First-principles data

orthorhombic Ca2Pd3Ga4 (Fmmm, No. 69) by r2SCAN => interband contribution to ε_2 at 3 eV 7.3, interband contribution to ε_2 at 5 eV 5.8
tetragonal Mg2Rh4Zn2B (I4/mmm, No. 139) by r2SCAN => interband contribution to ε_2 at 0.5 eV 92, interband contribution to ε_2 at 0.75 eV 47, interband contribution to ε_2 at 1 eV 37, interband contribution to ε_2 at 1.25 eV 26, interband contribution to ε_2 at 1.5 eV 19, interband contribution to ε_2 at 2 eV 11
orthorhombic LaPd3Ga (Imma, No. 74) by r2SCAN => interband contribution to ε_2 at 3 eV 12, interband contribution to ε_2 at 5 eV 5.7
tetragonal Sc4Mg5Hf (P4/mmm, No. 123) by r2SCAN => interband contribution to ε_2 at 3 eV 7.7, interband contribution to ε_2 at 5 eV 7.1
tetragonal Ca3Zn2Ga (P4/mmm, No. 123) by r2SCAN => interband contribution to ε_2 at 3 eV 6.1, interband contribution to ε_2 at 5 eV 4.6
orthorhombic Y2CoPtAl4 (Amm2, No. 38) by r2SCAN => interband contribution to ε_2 at 0.5 eV 45, interband contribution to ε_2 at 0.75 eV 32, interband contribution to ε_2 at 1 eV 21, interband contribution to ε_2 at 1.25 eV 17, interband contribution to ε_2 at 1.5 eV 23, interband contribution to ε_2 at 2 eV 19
hexagonal Cu2TiAl (P63/mmc, No. 194) by r2SCAN => interband contribution to ε_2 at 0.5 eV 20, interband contribution to ε_2 at 0.75 eV 22, interband contribution to ε_2 at 1 eV 24, interband contribution to ε_2 at 1.25 eV 26, interband contribution to ε_2 at 1.5 eV 21, interband contribution to ε_2 at 2 eV 20
trigonal SrLaPd2As2 (P-3m1, No. 164) by r2SCAN => interband contribution to ε_2 at 3 eV 9.2, interband contribution to ε_2 at 5 eV 6.4
hexagonal LaPt2In (P63/mmc, No. 194) by r2SCAN => interband contribution to ε_2 at 3 eV 11, interband contribution to ε_2 at 5 eV 8.6
D019 Fe3Sn (P63/mmc) by r2SCAN => interband contribution to ε_2 at 0.5 eV 65, interband contribution to ε_2 at 0.75 eV 41, interband contribution to ε_2 at 1 eV 25, interband contribution to ε_2 at 1.25 eV 18, interband contribution to ε_2 at 1.5 eV 16, interband contribution to ε_2 at 2 eV 17
tetragonal Rh3CuZn4 (I4/mmm, No. 139) by r2SCAN => interband contribution to ε_2 at 0.5 eV 27, interband contribution to ε_2 at 0.75 eV 24, interband contribution to ε_2 at 1 eV 29, interband contribution to ε_2 at 1.25 eV 28, interband contribution to ε_2 at 1.5 eV 26, interband contribution to ε_2 at 2 eV 18
rhombohedral Sc2CSe (R-3m, No. 166) by r2SCAN => interband contribution to ε_2 at 0.5 eV 0.02, interband contribution to ε_2 at 0.75 eV 0.22, interband contribution to ε_2 at 1 eV 3.9, interband contribution to ε_2 at 1.25 eV 6.1, interband contribution to ε_2 at 1.5 eV 7.4, interband contribution to ε_2 at 2 eV 11